{"compound": "ordered Mg₀.₅Cd₀.₅Te", "space_group": "Pmn2₁", "method": "rSCAN", "unit-cell volume (8 atoms) [Å³]": 276.3}
{"compound": "Y2InN3", "space_group": "P-3m1", "method": "PET-MAD-S 1.6+D3(BJ) (machine-learned potential)", "unit-cell volume (Z = 1) [Å³]": 82.59}
{"compound": "zinc-blende AlP", "space_group": "F-43m", "method": "WC", "cell volume [Å³]": 164.9, "number of formula units Z": 4, "volume per atom [Å³]": 20.61}
{"compound": "CoGaGe", "space_group": "F-43m", "method": "HSE06 hybrid DFT", "conventional cell volume (Z = 4) [Å³]": 173.2}
{"compound": "BaNbSiN", "space_group": "P4/nmm", "method": "r2SCAN meta-GGA", "volume of the unit cell (Z = 2) [Å³]": 186.6}
{"compound": "PbAl2SnO6", "space_group": "P4/mmm", "method": "PET-OMat-S (machine-learned potential)", "cell volume V (Z = 1) [Å³]": 107.8}
{"compound": "Cd2SeS", "space_group": "P-4m2", "method": "PET-OMAD-S+D3(BJ) (machine-learned potential)", "unit cell volume (4 atoms) [Å³]": 102.4}
{"compound": "In₂SiTe₆", "space_group": "C2/c", "method": "r2SCAN+rVV10", "unit cell volume (36 atoms) [Å³]": 1348}
{"compound": "AuCu₂Ag", "space_group": "P4/mmm", "method": "EAM (force field)", "unit cell volume [Å³]": 58.35, "number of formula units Z": 1, "volume per atom [Å³]": 14.59}
{"compound": "Cu₂MgTi₂Ta₂O₁₂", "space_group": "Pnnn", "method": "r2SCAN+U", "conventional cell volume [Å³]": 414.6, "number of formula units Z": 2}
{"compound": "AgBiSiSe₄", "space_group": "I4̄", "method": "r2SCAN meta-GGA", "volume of the unit cell [Å³]": 390.1, "number of formula units Z": 2, "volume per atom [Å³]": 27.87}
{"compound": "CdHg₃Se₃Te", "space_group": "Amm2", "method": "revTPSS", "unit-cell volume [Å³]": 498.5, "number of formula units Z": 2, "volume per atom [Å³]": 31.16}
{"compound": "CsIBr6", "space_group": "R-3", "method": "GGA-PBEsol", "volume of the unit cell (hexagonal axes, Z = 3) [Å³]": 836.8}
{"compound": "LaYCo", "space_group": "Immm", "method": "HSE12", "volume of the conventional unit cell (12 atoms) [Å³]": 314.2}
{"compound": "BaPtAs₂", "space_group": "P2/m", "method": "HSE06 hybrid DFT", "unit-cell volume [Å³]": 101.6, "number of formula units Z": 1}
{"compound": "ZrPtSe₂Te₂", "space_group": "P3̄m1", "method": "rev-vdW-DF2", "unit cell volume [Å³]": 149.0, "number of formula units Z": 1, "volume per atom [Å³]": 24.83}
{"compound": "RbAgH₂Br₄", "space_group": "I222", "method": "HSE06 hybrid DFT", "cell volume V (Z = 2) [Å³]": 472.7}
{"compound": "BiSb₃Te₆", "space_group": "R3m", "method": "DFT-LDA", "cell volume (hexagonal axes, Z = 3) [Å³]": 941.9, "volume per atom [Å³]": 31.40}
{"compound": "AlIrCo₄", "space_group": "F4̄3m", "method": "r2SCAN meta-GGA", "unit cell volume [Å³]": 288.2, "number of formula units Z": 4, "volume per atom [Å³]": 12.01}
{"compound": "Mn₂PtNi₅", "space_group": "Pmmm", "method": "PET-OMat-S (machine-learned potential)", "volume of the conventional unit cell [Å³]": 95.45, "number of formula units Z": 1}
{"compound": "WPt", "space_group": "Pmma", "method": "r2SCAN meta-GGA", "unit cell volume (4 atoms) [Å³]": 61.24}
{"compound": "fluorite-type Al₂Cu", "space_group": "Fm3̄m", "method": "GGA-PBEsol", "volume of the conventional unit cell [Å³]": 188.1, "number of formula units Z": 4, "volume per atom [Å³]": 15.67}
{"compound": "NbMoTi₂O₈", "space_group": "C222", "method": "r2SCAN meta-GGA", "unit cell volume (Z = 2) [Å³]": 295.7, "volume per atom [Å³]": 12.32}
{"compound": "SrCu₂Al₉", "space_group": "P6/mmm", "method": "GGA-PBEsol", "volume of the unit cell [Å³]": 217.0, "number of formula units Z": 1}
{"compound": "Al₅InAs₅P", "space_group": "Cm", "method": "GGA-PBE", "cell volume V [Å³]": 573.8, "number of atoms in the cell": 24, "volume per atom [Å³]": 23.91}
{"compound": "ordered In₀.₂₅Ga₀.₅Al₀.₂₅Sb₀.₇₅As₀.₂₅", "space_group": "P1", "method": "GGA-PBEsol", "unit cell volume [Å³]": 227.6, "number of atoms in the cell": 8, "volume per atom [Å³]": 28.45}
{"compound": "ordered Cd₀.₇₅Hg₀.₂₅Se₀.₇₅Te₀.₂₅", "space_group": "P3m1", "method": "DFT-LDA", "unit cell volume [Å³]": 231.2, "number of atoms in the cell": 8}
{"compound": "Pb2CuIn3S7", "space_group": "Cm", "method": "r2SCAN meta-GGA", "volume of the unit cell [Å³]": 582.1, "number of atoms in the cell": 26, "volume per atom [Å³]": 22.39}
{"compound": "Nb₄CuAg", "space_group": "P4mm", "method": "vdW-DF3-opt1", "cell volume V [Å³]": 99.63, "number of formula units Z": 1}
{"compound": "MgPb₃S₂SeTe", "space_group": "I4mm", "method": "GGA-PBEsol", "conventional cell volume [Å³]": 869.9, "number of formula units Z": 4, "volume per atom [Å³]": 27.19}
{"compound": "ThZrO₄", "space_group": "C2/c", "method": "HSE06 hybrid DFT", "volume of the unit cell (Z = 4) [Å³]": 324.2}
{"compound": "Ba4HfZrPb2O12", "space_group": "I4/mmm", "method": "SevenNet-l3i5 (machine-learned potential)", "conventional cell volume [Å³]": 630.8, "number of formula units Z": 2}